Calculated properties

crystal  symmetry  case  functional  remark  result
Ag14InAl  Amm2  -  DFT (r2SCAN)  -  density of states at the Fermi level 0.27 per eV per atom
Cs3NaOs2O8  P-3m1, no. 164  -  r²SCAN shifted to the HSE06 gap  -  ordinary refractive index at 589 nm 1.91; c-axis refractive index at 589 nm 1.96
Rb2Se3  Cmc21, no. 36  -  r²SCAN and r²SCAN+rVV10  -  total (electronic + ionic) dielectric constant 7.6
Ba2Sc2Te5  C2/m, no. 12  -  DFT (r2SCAN)  -  formation energy from the elements -1.68 eV atom⁻¹
Be12AlB6  C2/m  -  r²SCAN, for the best-conducting or the mean polarisation  -  first plasmon energy E_p (best-conducting or mean polarisation) 2.56 eV
Ni17Ge4Se4  P4mm, no. 99  -  r²SCAN+rVV10  the magnetic order is undecided  magnetic moment per atom 0.03 Bohr magnetons per atom
Cs(BF4)2  C2/m, no. 12  -  r²SCAN+SOC  -  magnetic anisotropy energy density 0.0069 MJ/m³; anisotropy energy E_ani 0.0039 meV per magnetic atom; spin-only magnetisation 0.06 T
BaMgZn2Al2  P-3m1, no. 164  -  DFT (r2SCAN)  -  ρ × λ (worst axis) 20.6 ×10⁻¹⁶ Ω m²
Mg5Ag3  I4/mcm  -  DFT (r2SCAN)  -  number of electrons in occupied 4d states per Ag atom 9.9; band center ε_4d − E_F of occupied Ag states -5.47 eV
RbSrSnSe3  Cmcm, no. 63  -  r²SCAN+rVV10  -  spectral reflectance R(λ) at 450 nm 16 %; spectral reflectance R(λ) at 550 nm 14 %; spectral reflectance R(λ) at 633 nm 14 %; spectral reflectance R(λ) at 650 nm 14 %
Sr2GaTaO6  I4/m  at 600 K  DFT (r2SCAN)  -  isochoric heat capacity per unit volume 3.17 MJ/(m³ K)
GaAl3BAs5  R3m  -  PET-OMat-S (machine-learned potential)  -  B_0 71 GPa
K(HF)(H2PO4)  P21/c  -  DFT (r2SCAN)  -  K rms displacement from equilibrium along a, ⟨u_a²⟩^(1/2), at 298 K 0.161 Å; square root of the b-axis mean-square displacement of K at 298 K 0.176 Å; root mean square atomic displacement (K, ∥ c, 298 K) 0.157 Å; H rms displacement from equilibrium along a, ⟨u_a²⟩^(1/2), at 298 K 0.183 Å; square root of the b-axis mean-square displacement of H at 298 K 0.169 Å; root mean square atomic displacement (H, ∥ c, 298 K) 0.179 Å
IrCuO4  Cmmm  -  DFT (r2SCAN)  -  B_0 207 GPa
Li4SrBr6  Cmcm, no. 63  -  r²SCAN shifted to the HSE06 gap  -  direct absorption edge (α = 1 μm⁻¹) 5.97 eV; theoretical absorption onset energy minus bandgap 0.31 eV; direct absorption edge (α = 10 μm⁻¹) 6.48 eV; direct absorption coefficient at 589 nm 0.00 per μm; ideal solar cell efficiency for a 0.5 μm thick absorber with direct absorption only 0.0 %
Ge6H22N2O6P2  P21/c, no. 14  -  rVV10  -  B_0 11 GPa
corundum-type Mg4Ta2O9  -  P-3c1 atomic arrangement with 50% mixed pairs  DFT (LDA)  doubtful: it includes the strain energy of another functional's geometry  formation energy from the elements -3.25 eV atom⁻¹
InAlPSb  R3m  +2.4% uniaxial strain along [1-100]  DFT (r2SCAN)  -  lowest optical phonon frequency at Γ (imaginary shown as negative) 33.01 1/cm
Ta2Te  C2/m  -  DFT (r2SCAN)  -  optical absorption per unit volume of a small spherical particle in water between 400 and 700 nm 13 μm²/μm³; optical absorption per unit volume of a small spherical particle in water between 700 and 1350 nm 4.8 μm²/μm³
Ba2AuO2Br  R-3m, no. 166  -  DFT (r2SCAN)  doubtful  m_h* (harmonic average over directions) 4.553 m_e
Bi4MgO9  P2/c, no. 13  -  hybrid DFT (HSE06)  -  formation energy from the elements -1.11 eV atom⁻¹
LiFePtO4  Imma  -  r²SCAN+SOC  -  magnetic anisotropy energy density 1.51 MJ/m³; anisotropy energy E_ani 0.73 meV per magnetic atom
Sc4IrAu2Zn  R-3m, no. 166  -  DFT (r2SCAN)  -  density of states at the Fermi level 0.60 per eV per atom
Sc2CoPdC  P4/mmm, no. 123  -  DFT (r2SCAN)  -  ε″ (interband, 3 eV) 8.2; ε″ (interband, 5 eV) 8.7
VWFe2  P4/mmm, no. 123  -  r²SCAN+SOC  -  local orbital moment on Fe for spin quantisation along the c axis 0.082 μB; μ_orb of Fe (spins ∥ a) 0.084 μB
Hf2CAl  R3m, no. 160  -  DFT (PBEsol)  -  lowest optical phonon frequency at Γ (imaginary shown as negative) 140.1 1/cm; e-ph resistivity at 300 K (I ∥ ab) 11.63 μΩ·cm; 300 K lattice-scattering resistivity along c 111.7 μΩ·cm; e-ph coupling constant 0.207; electron mean free path at 300 K 13.06 nm
Ag3SbSe3  P21/c  -  DFT (r2SCAN)  -  Se 4p-band center vs. VBM (occupied states) -2.72 eV
BaCu2(TeO3)2Cl2  P21  -  r²SCAN and HSE06  -  total (electronic + ionic) dielectric constant 9.9
MnScInS4  Imma, no. 74  -  DFT (r2SCAN)  -  rms vibrational amplitude of manganese along a single axis at T = 0 K 0.054 Å; rms vibrational amplitude of scandium along a single axis at T = 0 K 0.049 Å; rms vibrational amplitude of indium along a single axis at T = 0 K 0.040 Å; rms vibrational amplitude of sulfur along a single axis at T = 0 K 0.053 Å
Cs8TlPb6BiO12  P1, no. 1  -  hybrid DFT (HSE06)  -  formation energy from the elements -1.17 eV atom⁻¹
Ag2CdGeS4  Pmn21  Ag vacancy  DD-RSH-CAM  -  ε(−/+) − E_v 0.50 eV; E_c − ε(−/+) 1.78 eV
C18H14CuN8O8S2  P-1, no. 2  -  r²SCAN+rVV10  -  magnetic moment at the Cu site 0.66 μB